formula  space group  theory  reflectance (450 nm) [%]  reflectance (550 nm) [%]  reflectance (633 nm) [%]  reflectance (650 nm) [%]
monoclinic Sr2Pt2Zn3  No. 12  r2SCAN meta-GGA  41  54  59  61